DFT results

r²SCAN run on UAu2 (P6/mmm), single manganese impurity atom (remark: it replaces Au) finished: E_sol at the solubility limit = 0.40 eV, solute relaxation volume = 1.1 Å³ per solute atom, solute magnetic moment = 4.2 μ_B
r²SCAN run on ThRh2Ge2 (I4/mmm), single gallium impurity atom (remark: it replaces Ge) finished: E_sol at the solubility limit = 0.24 eV, solute relaxation volume = 0.6 Å³ per solute atom
r²SCAN run on rock salt TiC (Fm-3m), dilute substitutional hafnium impurity at the titanium site finished: E_sol at the solubility limit = 0.45 eV, solute relaxation volume = 5.2 Å³ per solute atom
r²SCAN run on orthorhombic RuB2, single silicon impurity atom (remark: it replaces B) finished: E_sol at the solubility limit = 2.06 eV, solute relaxation volume = 8.0 Å³ per solute atom
r²SCAN run on Ta4N5 (I4/m), dilute Al solute (remark: it replaces Ta) finished: E_sol at the solubility limit = 0.97 eV, solute relaxation volume = -3.2 Å³ per solute atom
r²SCAN run on tetragonal Mo2N, single selenium impurity atom (remark: it replaces Mo) finished: E_sol at the solubility limit = 2.59 eV, solute relaxation volume = 8.1 Å³ per solute atom
r²SCAN run on HfMnSb2 (P-3m1), single tin impurity atom (remark: it replaces Sb) finished: E_sol at the solubility limit = 0.33 eV, solute relaxation volume = -1.4 Å³ per solute atom, solute magnetic moment = -0.1 μ_B
r²SCAN run on YB6 (Pm-3m), dilute O solute on B's site finished: E_sol at the solubility limit = 4.27 eV, solute relaxation volume = 3.0 Å³ per solute atom, E_bind of the solute with its most strongly bound neighboring vacancy = 2.12 eV
r²SCAN run on CaIr3Si7 (R-3c), single cobalt impurity atom (remark: it replaces Ir) finished: E_sol at the solubility limit = 0.57 eV, solute relaxation volume = -6.0 Å³ per solute atom